First-principles data

Within PET-MAD-S 1.6 (machine-learned potential), orthorhombic MoB4 (Immm) is found to have a unit cell volume (10 atoms) of 83.95 Å³.

Within r²SCAN+rVV10, orthorhombic Sb7O6F9 (Aem2) is found to have a unit-cell volume (88 atoms) of 1433 Å³.

orthorhombic NaCo2OsO6 (Fdd2) was studied in r²SCAN+U, where its unit-cell volume (Z = 8) equals 895.2 Å³.

Ni3Cu6Sn2Bi (P3m1) was studied in HSE03, where its unit-cell volume (12 atoms) equals 171.2 Å³ and its volume per atom equals 14.26 Å³.

Within PBE, GeSiN2O (Cm) is found to have a unit cell volume (10 atoms) of 132.2 Å³ and a volume per atom of 13.22 Å³.

rhombohedral Li4Sc3PaS8 (R-3m) was studied in r2SCAN, where its cell volume V (hexagonal axes, Z = 3) equals 897.1 Å³.

tetragonal CeMnGe (P4/nmm) was studied in PBEsol, where its unit cell volume equals 111.6 Å³ and its number of atoms in the cell equals 6.

Within r²SCAN+rVV10, triclinic C9H10AgClN6O4 (P-1) is found to have a volume of the unit cell of 680.8 Å³ and a number of atoms in the cell of 62.

Within r2SCAN, YF3 (P-3c1) is found to have a unit cell volume of 275.5 Å³ and a number of atoms in the cell of 24.

Within mBEEF, tetragonal HgHf2Ti (P4/mmm) is found to have a cell volume of 78.87 Å³ and a number of formula units Z of 1.

Within r²SCAN+rVV10, Rb2Pu2HfSe6 (C2/m) is found to have a unit cell volume of 709.7 Å³ and a number of atoms in the cell of 22.

tetragonal PbTm2Se4 (I-42d) was studied in r²SCAN+rVV10, where its unit cell volume (28 atoms) equals 679.0 Å³.